First-principles data

InLi2SbBr6 (space group #148) was studied in r²SCAN+rVV10 shifted to the HSE06 gap, where its calculated E_onset − E_g equals 0.11 eV, its energy at which direct absorption first reaches 10 per micrometre equals 3.03 eV, its linear absorption coefficient (direct transitions, 589 nm) equals 0.00 per μm and its ideal solar cell efficiency for a 0.5 μm thick absorber with direct absorption only equals 11.1 %.